DFT results

K3Sr(CO3)(PO4) [P21/m, no. 11] by r2SCAN -> electron effective mass along [010] 0.52 m_e, effective mass of electrons along the crystallographic a axis 0.66 m_e, electron effective mass along the c axis 0.81 m_e
Ag2SnTe2 [Pm] by r2SCAN+rVV10 -> conduction-band effective mass at 22° from [10−1] 0.21 m_e, electron effective mass along [010] 0.31 m_e, conduction-band effective mass at 9° from [101] 0.34 m_e
Tl2DyHoSe4 [P2/m, no. 10] by r2SCAN+rVV10 -> electron effective mass along [010] 0.60 m_e, electron effective mass m_e* at 3° from a 0.65 m_e, electron effective mass at 3° from c* 1.8 m_e
Li2MnIrO6 [C2, no. 5] by r2SCAN+U -> electron effective mass along [010] 5.5 m_e, electron effective mass m_e* at 4° from a 10 m_e
Bi2GeO5 [Cm, no. 8] by r2SCAN -> electron effective mass m_e* at 7° from a 0.42 m_e, electron effective mass at 7° from c* 0.43 m_e, electron effective mass along [010] 1.1 m_e
KSrTbBr6 [P-31c, no. 163] by r2SCAN+rVV10 -> electron effective mass in the ab plane 2.5 m_e, electron effective mass along the c axis 15 m_e
Cs2La2PaS6 [C2/m] by r2SCAN+rVV10 -> conduction-band effective mass at 14° from [101] 1.4 m_e, electron effective mass along [010] 2.8 m_e, conduction-band effective mass at 5° from [10−1] 3.2 m_e
AgVO3·H2O [Pnma, no. 62] by r2SCAN+rVV10 -> electron effective mass along [010] 4.1 m_e, effective mass of electrons along the crystallographic a axis 12 m_e